CaCuP (space group P63/mmc) by DFT-r2SCAN → spectral reflectance R(λ) at 450 nm 49 %, spectral reflectance R(λ) at 550 nm 48 %, spectral reflectance R(λ) at 633 nm 47 %, spectral reflectance R(λ) at 650 nm 45 %
Ag4AuAl (space group Cmmm) by DFT-r2SCAN → spectral reflectance R(λ) at 450 nm 61 %, spectral reflectance R(λ) at 550 nm 81 %, spectral reflectance R(λ) at 633 nm 87 %, spectral reflectance R(λ) at 650 nm 88 %
AgGa4 (space group Cmcm) by DFT-r2SCAN → spectral reflectance R(λ) at 450 nm 77 %, spectral reflectance R(λ) at 550 nm 74 %, spectral reflectance R(λ) at 633 nm 70 %, spectral reflectance R(λ) at 650 nm 70 %
BaGe3 (space group I4/mmm) by DFT-r2SCAN → spectral reflectance R(λ) at 450 nm 53 %, spectral reflectance R(λ) at 550 nm 58 %, spectral reflectance R(λ) at 633 nm 59 %, spectral reflectance R(λ) at 650 nm 60 %
RbAu4Ga4 (space group I4/m) by DFT-r2SCAN → spectral reflectance R(λ) at 450 nm 63 %, spectral reflectance R(λ) at 550 nm 65 %, spectral reflectance R(λ) at 633 nm 59 %, spectral reflectance R(λ) at 650 nm 59 %
HfZr6Zn2 (space group P-1) by DFT-r2SCAN → spectral reflectance R(λ) at 450 nm 57 %, spectral reflectance R(λ) at 550 nm 57 %, spectral reflectance R(λ) at 633 nm 61 %, spectral reflectance R(λ) at 650 nm 61 %
Ba2AuGa3Al4 (space group P-4m2) by DFT-r2SCAN → spectral reflectance R(λ) at 450 nm 58 %, spectral reflectance R(λ) at 550 nm 58 %, spectral reflectance R(λ) at 633 nm 57 %, spectral reflectance R(λ) at 650 nm 56 %
Pd5Ga (space group C2/m) by DFT-r2SCAN → spectral reflectance R(λ) at 450 nm 57 %, spectral reflectance R(λ) at 550 nm 61 %, spectral reflectance R(λ) at 633 nm 64 %, spectral reflectance R(λ) at 650 nm 65 %
LaNi2P2 (space group P4/nmm) by DFT-r2SCAN → spectral reflectance R(λ) at 450 nm 45 %, spectral reflectance R(λ) at 550 nm 44 %, spectral reflectance R(λ) at 633 nm 48 %, spectral reflectance R(λ) at 650 nm 49 %
LaPd2SiP (space group I4mm) by DFT-r2SCAN → spectral reflectance R(λ) at 450 nm 44 %, spectral reflectance R(λ) at 550 nm 43 %, spectral reflectance R(λ) at 633 nm 43 %, spectral reflectance R(λ) at 650 nm 44 %
AcMgPtZn2 (space group Imm2) by DFT-r2SCAN → spectral reflectance R(λ) at 450 nm 56 %, spectral reflectance R(λ) at 550 nm 56 %, spectral reflectance R(λ) at 633 nm 72 %, spectral reflectance R(λ) at 650 nm 73 %
Ta4GeB3 (space group P63/mmc) by DFT-r2SCAN → spectral reflectance R(λ) at 450 nm 47 %, spectral reflectance R(λ) at 550 nm 47 %, spectral reflectance R(λ) at 633 nm 49 %, spectral reflectance R(λ) at 650 nm 50 %